Computed values

| Formula | Space group | Case | Method | Remark | Result |
|---|---|---|---|---|---|
| In2ZnTeSe3 | P1 | p-type conduction | r²SCAN + SOC | - | thermoelectric power at 900 K and a carrier density of 1e+18 cm⁻³ 627 uV/K; thermoelectric power at 900 K and a carrier density of 1e+19 cm⁻³ 432 uV/K; thermoelectric power at 900 K and a carrier density of 1e+20 cm⁻³ 248 uV/K; thermoelectric power at 900 K and a carrier density of 1e+21 cm⁻³ 112 uV/K |
| Cd2HgMgSe4 | I-42m | p-type conduction | r²SCAN + SOC | The undoped crystal's own electrons and holes change the coefficient by 10 μV/K or more up to 10¹⁸ per cm³ at 900 K, and the second set's often at heavier doping and lower temperature too. Those values hang on the gap, and on giving electrons and holes the same relaxation time. r2SCAN usually makes a gap too narrow. HSE06 gives these bands a gap of 1.50 eV | thermoelectric power at 900 K and a carrier density of 1e+18 cm⁻³ 681 uV/K; thermoelectric power at 900 K and a carrier density of 1e+19 cm⁻³ 503 uV/K; thermoelectric power at 900 K and a carrier density of 1e+20 cm⁻³ 310 uV/K; thermoelectric power at 900 K and a carrier density of 1e+21 cm⁻³ 145 uV/K |
| Pd4ZrHf2Sb4 | I-42m | n-type carriers | HSE06 + SOC | - | thermoelectric power at 900 K and a carrier density of 1e+18 cm⁻³ -453 uV/K; thermoelectric power at 900 K and a carrier density of 1e+19 cm⁻³ -513 uV/K; thermoelectric power at 900 K and a carrier density of 1e+20 cm⁻³ -324 uV/K; thermoelectric power at 900 K and a carrier density of 1e+21 cm⁻³ -149 uV/K |
| titanium dioxide(B) | C2/m | n-type carriers | r²SCAN + SOC | - | thermoelectric power at 900 K and a carrier density of 1e+18 cm⁻³ -781 uV/K; thermoelectric power at 900 K and a carrier density of 1e+19 cm⁻³ -583 uV/K; thermoelectric power at 900 K and a carrier density of 1e+20 cm⁻³ -385 uV/K; thermoelectric power at 900 K and a carrier density of 1e+21 cm⁻³ -196 uV/K |
| Bi2Ba2O5 | P4/mmm | n-type carriers | HSE06 + SOC | - | thermoelectric power at 900 K and a carrier density of 1e+18 cm⁻³ -39 uV/K; thermoelectric power at 900 K and a carrier density of 1e+19 cm⁻³ -42 uV/K; thermoelectric power at 900 K and a carrier density of 1e+20 cm⁻³ -70 uV/K; thermoelectric power at 900 K and a carrier density of 1e+21 cm⁻³ -57 uV/K |
| RbAlO2 | Fd-3m | electrons | r²SCAN + SOC | - | thermoelectric power at 900 K and a carrier density of 1e+18 cm⁻³ -518 uV/K; thermoelectric power at 900 K and a carrier density of 1e+19 cm⁻³ -321 uV/K; thermoelectric power at 900 K and a carrier density of 1e+20 cm⁻³ -142 uV/K |
| zirconium tritelluride | P21/m | n-type carriers | r²SCAN + SOC | The undoped crystal's own electrons and holes change the coefficient by 10 μV/K or more up to 10²¹ per cm³ at 300 K, up to 10²¹ at 600 K and up to 10²¹ at 900 K, and the second set's often at heavier doping and lower temperature too. Those values hang on the overlap, and on giving electrons and holes the same relaxation time. r2SCAN can close a real gap. HSE06 gives these bands no gap | thermoelectric power at 900 K and a carrier density of 1e+18 cm⁻³ -46 uV/K; thermoelectric power at 900 K and a carrier density of 1e+19 cm⁻³ -46 uV/K; thermoelectric power at 900 K and a carrier density of 1e+20 cm⁻³ -44 uV/K; thermoelectric power at 900 K and a carrier density of 1e+21 cm⁻³ -30 uV/K |
| Al3Mo | C2/m | n-type carriers | HSE06 + SOC | - | thermoelectric power at 900 K and a carrier density of 1e+18 cm⁻³ -109 uV/K; thermoelectric power at 900 K and a carrier density of 1e+19 cm⁻³ -117 uV/K; thermoelectric power at 900 K and a carrier density of 1e+20 cm⁻³ -138 uV/K; thermoelectric power at 900 K and a carrier density of 1e+21 cm⁻³ -95 uV/K |
| AgCu2TaS4 | P-42m | electrons | HSE06 + SOC | - | thermoelectric power at 900 K and a carrier density of 1e+18 cm⁻³ -725 uV/K; thermoelectric power at 900 K and a carrier density of 1e+19 cm⁻³ -527 uV/K; thermoelectric power at 900 K and a carrier density of 1e+20 cm⁻³ -332 uV/K; thermoelectric power at 900 K and a carrier density of 1e+21 cm⁻³ -152 uV/K |
| Rb2GeS3 | C2/m | p-type conduction | r²SCAN + SOC | - | thermoelectric power at 900 K and a carrier density of 1e+18 cm⁻³ 818 uV/K; thermoelectric power at 900 K and a carrier density of 1e+19 cm⁻³ 619 uV/K; thermoelectric power at 900 K and a carrier density of 1e+20 cm⁻³ 422 uV/K; thermoelectric power at 900 K and a carrier density of 1e+21 cm⁻³ 229 uV/K |
| strontium metatantalate | P4/mmm | p-type conduction | r²SCAN + SOC | - | thermoelectric power at 900 K and a carrier density of 1e+18 cm⁻³ 825 uV/K; thermoelectric power at 900 K and a carrier density of 1e+19 cm⁻³ 627 uV/K; thermoelectric power at 900 K and a carrier density of 1e+20 cm⁻³ 429 uV/K; thermoelectric power at 900 K and a carrier density of 1e+21 cm⁻³ 233 uV/K |
| Bi3SbTe6 | R-3m | p-type conduction | r²SCAN + SOC | The undoped crystal's own electrons and holes change the coefficient by 10 μV/K or more up to 10¹⁹ per cm³ at 300 K, up to 10²⁰ at 600 K and up to 10²⁰ at 900 K, and the second set's often at heavier doping and lower temperature too. Those values hang on the gap, and on giving electrons and holes the same relaxation time. r2SCAN usually makes a gap too narrow. HSE06 gives these bands a gap of 0.12 eV | thermoelectric power at 900 K and a carrier density of 1e+18 cm⁻³ 12 uV/K; thermoelectric power at 900 K and a carrier density of 1e+19 cm⁻³ 29 uV/K; thermoelectric power at 900 K and a carrier density of 1e+20 cm⁻³ 141 uV/K; thermoelectric power at 900 K and a carrier density of 1e+21 cm⁻³ 94 uV/K |
| C16H16I2O14Zn2 | C2 | n-type carriers | r²SCAN + SOC | The electrons are so heavy that they may hop rather than move in bands, which the calculation assumes | thermoelectric power at 900 K and a carrier density of 1e+18 cm⁻³ -746 uV/K; thermoelectric power at 900 K and a carrier density of 1e+19 cm⁻³ -547 uV/K; thermoelectric power at 900 K and a carrier density of 1e+20 cm⁻³ -348 uV/K; thermoelectric power at 900 K and a carrier density of 1e+21 cm⁻³ -145 uV/K |
| LiMgVO4 | Cmcm | holes | r²SCAN + SOC | - | thermoelectric power at 900 K and a carrier density of 1e+18 cm⁻³ 793 uV/K; thermoelectric power at 900 K and a carrier density of 1e+19 cm⁻³ 595 uV/K; thermoelectric power at 900 K and a carrier density of 1e+20 cm⁻³ 398 uV/K; thermoelectric power at 900 K and a carrier density of 1e+21 cm⁻³ 212 uV/K |
| InHg2AgSe4 | Cm | p-type conduction | r²SCAN + SOC | The undoped crystal's own electrons and holes change the coefficient by 10 μV/K or more up to 10¹⁹ per cm³ at 300 K, up to 10²⁰ at 600 K and up to 10²⁰ at 900 K, and the second set's often at heavier doping and lower temperature too. Those values, of which some even have their sign reversed, hang on the gap, and on giving electrons and holes the same relaxation time. r2SCAN usually makes a gap too narrow. HSE06 gives these bands a gap of 0.23 eV | thermoelectric power at 900 K and a carrier density of 1e+18 cm⁻³ -40 uV/K; thermoelectric power at 900 K and a carrier density of 1e+19 cm⁻³ -22 uV/K; thermoelectric power at 900 K and a carrier density of 1e+20 cm⁻³ 119 uV/K; thermoelectric power at 900 K and a carrier density of 1e+21 cm⁻³ 92 uV/K |
| TaZn2LaBa2O8 | P4/mmm | p-type conduction | HSE06 + SOC | - | thermoelectric power at 900 K and a carrier density of 1e+18 cm⁻³ 647 uV/K; thermoelectric power at 900 K and a carrier density of 1e+19 cm⁻³ 454 uV/K; thermoelectric power at 900 K and a carrier density of 1e+20 cm⁻³ 258 uV/K; thermoelectric power at 900 K and a carrier density of 1e+21 cm⁻³ 79 uV/K |
| Ti2ZnLa2O8 | P-4m2 | n-type carriers | r²SCAN + SOC | - | thermoelectric power at 900 K and a carrier density of 1e+18 cm⁻³ -666 uV/K; thermoelectric power at 900 K and a carrier density of 1e+19 cm⁻³ -468 uV/K; thermoelectric power at 900 K and a carrier density of 1e+20 cm⁻³ -270 uV/K; thermoelectric power at 900 K and a carrier density of 1e+21 cm⁻³ -83 uV/K |
| KSCN | Pbcm | holes | HSE06 + SOC | - | thermoelectric power at 900 K and a carrier density of 1e+18 cm⁻³ 751 uV/K; thermoelectric power at 900 K and a carrier density of 1e+19 cm⁻³ 553 uV/K; thermoelectric power at 900 K and a carrier density of 1e+20 cm⁻³ 355 uV/K; thermoelectric power at 900 K and a carrier density of 1e+21 cm⁻³ 163 uV/K |
| Cu2ZnSiSe2S2 | C2 | electrons | HSE06 + SOC | - | thermoelectric power at 900 K and a carrier density of 1e+18 cm⁻³ -455 uV/K; thermoelectric power at 900 K and a carrier density of 1e+19 cm⁻³ -266 uV/K; thermoelectric power at 900 K and a carrier density of 1e+20 cm⁻³ -142 uV/K |
| Ba3Cu2Sc2O5S2 | I4/mmm | holes | HSE06 + SOC | - | thermoelectric power at 900 K and a carrier density of 1e+18 cm⁻³ 699 uV/K; thermoelectric power at 900 K and a carrier density of 1e+19 cm⁻³ 500 uV/K; thermoelectric power at 900 K and a carrier density of 1e+20 cm⁻³ 302 uV/K; thermoelectric power at 900 K and a carrier density of 1e+21 cm⁻³ 114 uV/K |
| Ba3TeS2 | P-3m1 | holes | r²SCAN + SOC | - | thermoelectric power at 900 K and a carrier density of 1e+18 cm⁻³ 646 uV/K; thermoelectric power at 900 K and a carrier density of 1e+19 cm⁻³ 449 uV/K; thermoelectric power at 900 K and a carrier density of 1e+20 cm⁻³ 258 uV/K; thermoelectric power at 900 K and a carrier density of 1e+21 cm⁻³ 123 uV/K |
| holmium hydride oxide | F-43m | p-type conduction | r²SCAN + SOC | - | thermoelectric power at 900 K and a carrier density of 1e+18 cm⁻³ 883 uV/K; thermoelectric power at 900 K and a carrier density of 1e+19 cm⁻³ 685 uV/K; thermoelectric power at 900 K and a carrier density of 1e+20 cm⁻³ 486 uV/K; thermoelectric power at 900 K and a carrier density of 1e+21 cm⁻³ 288 uV/K |
| ordered Hg0.75Cd0.25S | I-42m | n-type carriers | HSE06 + SOC | - | thermoelectric power at 900 K and a carrier density of 1e+18 cm⁻³ -332 uV/K; thermoelectric power at 900 K and a carrier density of 1e+19 cm⁻³ -164 uV/K |
| YSc3B4O12 | R32 | n-type carriers | r²SCAN + SOC | The electrons are so heavy that they may hop rather than move in bands, which the calculation assumes | thermoelectric power at 900 K and a carrier density of 1e+18 cm⁻³ -844 uV/K; thermoelectric power at 900 K and a carrier density of 1e+19 cm⁻³ -645 uV/K; thermoelectric power at 900 K and a carrier density of 1e+20 cm⁻³ -447 uV/K; thermoelectric power at 900 K and a carrier density of 1e+21 cm⁻³ -246 uV/K |
| triclinic tungsten trioxide | - | p-type conduction | r²SCAN + SOC | - | thermoelectric power at 900 K and a carrier density of 1e+18 cm⁻³ 862 uV/K; thermoelectric power at 900 K and a carrier density of 1e+19 cm⁻³ 664 uV/K; thermoelectric power at 900 K and a carrier density of 1e+20 cm⁻³ 466 uV/K; thermoelectric power at 900 K and a carrier density of 1e+21 cm⁻³ 270 uV/K |
| two-layer pseudowollastonite (calcium metasilicate) | C2/c | p-type conduction | r²SCAN + SOC | - | thermoelectric power at 900 K and a carrier density of 1e+18 cm⁻³ 814 uV/K; thermoelectric power at 900 K and a carrier density of 1e+19 cm⁻³ 616 uV/K; thermoelectric power at 900 K and a carrier density of 1e+20 cm⁻³ 418 uV/K; thermoelectric power at 900 K and a carrier density of 1e+21 cm⁻³ 220 uV/K |
| GaCuSiSe4 | I-4 | p-type conduction | r²SCAN + SOC | - | thermoelectric power at 900 K and a carrier density of 1e+18 cm⁻³ 818 uV/K; thermoelectric power at 900 K and a carrier density of 1e+19 cm⁻³ 620 uV/K; thermoelectric power at 900 K and a carrier density of 1e+20 cm⁻³ 422 uV/K; thermoelectric power at 900 K and a carrier density of 1e+21 cm⁻³ 225 uV/K |
| triclinic magnesium pyroborate | - | p-type conduction | r²SCAN + SOC | The holes are so heavy that they may hop rather than move in bands, which the calculation assumes | thermoelectric power at 900 K and a carrier density of 1e+18 cm⁻³ 822 uV/K; thermoelectric power at 900 K and a carrier density of 1e+19 cm⁻³ 624 uV/K; thermoelectric power at 900 K and a carrier density of 1e+20 cm⁻³ 425 uV/K; thermoelectric power at 900 K and a carrier density of 1e+21 cm⁻³ 226 uV/K |
| Bi2CaO6 | P42/mnm | n-type carriers | HSE06 + SOC | - | thermoelectric power at 900 K and a carrier density of 1e+18 cm⁻³ -468 uV/K; thermoelectric power at 900 K and a carrier density of 1e+19 cm⁻³ -280 uV/K; thermoelectric power at 900 K and a carrier density of 1e+20 cm⁻³ -115 uV/K |
| half-Heusler RuTaSb | - | p-type conduction | HSE06 + SOC | - | thermoelectric power at 900 K and a carrier density of 1e+18 cm⁻³ 751 uV/K; thermoelectric power at 900 K and a carrier density of 1e+19 cm⁻³ 564 uV/K; thermoelectric power at 900 K and a carrier density of 1e+20 cm⁻³ 368 uV/K; thermoelectric power at 900 K and a carrier density of 1e+21 cm⁻³ 189 uV/K |
| GaNi2Zr2Sb | I-42d | p-type conduction | r²SCAN + SOC | The undoped crystal's own electrons and holes change the coefficient by 10 μV/K or more up to 10¹⁸ per cm³ at 600 K and up to 10²⁰ at 900 K, and the second set's often at heavier doping and lower temperature too. Those values, of which some even have their sign reversed, hang on the gap, and on giving electrons and holes the same relaxation time. HSE06 gives these bands a gap of 0.71 eV | thermoelectric power at 900 K and a carrier density of 1e+18 cm⁻³ -244 uV/K; thermoelectric power at 900 K and a carrier density of 1e+19 cm⁻³ 0 uV/K; thermoelectric power at 900 K and a carrier density of 1e+20 cm⁻³ 398 uV/K; thermoelectric power at 900 K and a carrier density of 1e+21 cm⁻³ 226 uV/K |
| ordered Mg0.2Cd0.8Te | I-4m2 | n-type carriers | r²SCAN + SOC | - | thermoelectric power at 900 K and a carrier density of 1e+18 cm⁻³ -372 uV/K; thermoelectric power at 900 K and a carrier density of 1e+19 cm⁻³ -187 uV/K; thermoelectric power at 900 K and a carrier density of 1e+20 cm⁻³ -61 uV/K |